Calculated properties

tetragonal WTeO5 [P4] by DFT-r2SCAN -> density 6.32 g cm⁻³, decomposition energy ΔEd (compound minus competing phases) 114 meV per atom, E_coh per atom 5.15 eV/atom
orthorhombic MoB [Pnma] by DFT-r2SCAN -> density 8.54 g cm⁻³, decomposition energy ΔEd (compound minus competing phases) 40 meV per atom, density of states at the Fermi level 0.52 per eV per atom; vs observed: MoB (phase not stated): density 8.77 g/cm³ (X-ray)
trigonal BiGeOsO6 [P312] by DFT-r2SCAN -> density 8.38 g cm⁻³, decomposition energy ΔEd (compound minus competing phases) 16 meV per atom, E_coh per atom 4.89 eV/atom
YNi4B [P6/mmm] by DFT-PBE -> density 7.41 g cm⁻³, decomposition energy ΔEd (compound minus competing phases) -36 meV per atom, E_coh per atom 5.40 eV/atom, density of states at the Fermi level 0.41 per eV per atom
tetragonal TlBiTi2O6 [I4mm] by DFT-r2SCAN -> density 7.16 g cm⁻³, decomposition energy ΔEd (compound minus competing phases) 57 meV per atom, E_coh per atom 5.48 eV/atom
pseudowollastonite (CaSiO3) [C2/c] by DFT-r2SCAN -> density 2.92 g cm⁻³, decomposition energy ΔEd (compound minus competing phases) 17 meV per atom, E_coh per atom 6.31 eV/atom; vs observed: CaSiO3 (wollastonite, P-1): density 2.909 g/cm³ (298 K, X-ray)
Li2Ag5F12 [P-1] by DFT-r2SCAN -> density 5.28 g cm⁻³, decomposition energy ΔEd (compound minus competing phases) 56 meV per atom, E_coh per atom 3.14 eV/atom
hexagonal KRh3Pb2 [P6/mmm] by DFT-r2SCAN -> density 9.74 g cm⁻³, E_coh per atom 3.80 eV/atom, density of states at the Fermi level 0.66 per eV per atom
cubic GeF4 [I-43m] by rev-vdW-DF2 -> density 2.98 g cm⁻³, decomposition energy ΔEd (compound minus competing phases) -518 meV per atom; vs observed: density 3.148 g/cm³ (solid)
Hg2InGa3Te8 [C2] by r2SCAN+rVV10 -> density 6.36 g cm⁻³, decomposition energy ΔEd (compound minus competing phases) 2 meV per atom, E_coh per atom 2.73 eV/atom
orthorhombic FeOsO4 [Pnc2] by r2SCAN+U -> density 8.18 g cm⁻³
orthorhombic VMoNi4 [Pmmm] by DFT-r2SCAN -> density 9.12 g cm⁻³, E_coh per atom 4.95 eV/atom, density of states at the Fermi level 0.75 per eV per atom